{"formula": "Ba3Cu4Si4", "sg": "#12", "xc": "r²SCAN", "C11 [GPa]": 110, "C12 [GPa]": 38.6, "C13 [GPa]": 33.5, "C22 [GPa]": 119, "C23 [GPa]": 40.2, "C33 [GPa]": 32.6}
{"formula": "LaVO4", "sg": "#125", "case": "300 K", "xc": "r²SCAN", "frequency below which phonons contribute 50% of κL [1/cm]": 78, "frequency below which phonons contribute 90% of κL [1/cm]": 289}
{"formula": "Ba2ScGaS5", "sg": "#36", "case": "300 K", "xc": "r2SCAN+rVV10", "median speed of heat-carrying phonons along the lowest-κ direction [km s⁻¹]": 1.7, "median relaxation time of heat-carrying phonons along the lowest-κ direction [ps]": 25}
{"formula": "Bi7O5F11", "sg": "C2", "case": "at 300 K", "xc": "r²SCAN", "frequency at 50% cumulative lattice thermal conductivity for 100 nm grains [1/cm]": 34, "frequency at 90% cumulative lattice thermal conductivity for 100 nm grains [1/cm]": 233}
{"formula": "Sr3SnSe4", "sg": "P4/mmm", "xc": "r2SCAN+rVV10", "energy above hull (E_hull) [meV atom⁻¹]": 23, "cohesive energy (E_coh) [eV atom⁻¹]": 4.40, "mass density [g/cc]": 4.89, "formation energy with SOC [eV atom⁻¹]": -1.883}
{"formula": "CuSeO4", "sg": "Pnma", "xc": "HSE06", "theoretical VBM–CBM gap [eV]": 3.97}
{"formula": "CoGeTeO6", "sg": "#163", "xc": "HSE06", "theoretical VBM–CBM gap [eV]": 3.54}
{"formula": "RbZnIBr2", "sg": "#11", "xc": "r2SCAN+rVV10", "EFG tensor eigenvalue Vzz for Rb [×10²¹ V/m²]": 2.27, "asymmetry parameter of the electric field gradient at Rb": 0.21, "absolute value of eQV_zz/h at the rubidium nucleus [MHz]": 7.34, "max. NQR freq. (Rb) [MHz]": 3.70, "EFG tensor eigenvalue Vzz for Zn [×10²¹ V/m²]": 10.5, "asymmetry parameter of the electric field gradient at Zn": 0.13}
{"formula": "LiFeBO3", "sg": "#1", "xc": "r2SCAN+U", "absolute difference between majority- and minority-spin VBM energies [eV]": 0.03, "conduction band edge splitting ΔEc between spin channels [eV]": 0.06}
{"formula": "Ca3InSn2", "sg": "#123", "xc": "r²SCAN", "formation energy [eV atom⁻¹]": -0.63}
{"formula": "Y3Se4", "sg": "#139", "xc": "r2SCAN+rVV10", "formation energy [eV atom⁻¹]": -2.15}
{"formula": "ordered In0.625Ga0.375P", "sg": "#160", "xc": "PBEsol", "wavenumber of the lowest-lying optical phonon at the Brillouin zone centre (negative if imaginary) [1/cm]": 29.61, "mean phonon thermal conductivity κph at a temperature of 300 K [W m⁻¹ K⁻¹]": 26.29, "lattice thermal conductivity perpendicular to the c axis at 300 K [W m⁻¹ K⁻¹]": 28.72, "lattice contribution to the c-axis thermal conductivity at 300 K [W m⁻¹ K⁻¹]": 21.44, "directionally averaged lattice thermal conductivity at 300 K without isotope scattering [W m⁻¹ K⁻¹]": 26.69}